Simulation summary

DFT (PBEsol) predicts that CoPt2Pd (P4/mmm) has a Voigt-Reuss-Hill Poisson ratio ν_VRH of 0.320, an aggregate compressional wave velocity VP of 4.801 km/s, an isotropic aggregate VS of 2.468 km/s and a Debye temperature from elastic constants of 342.7 K.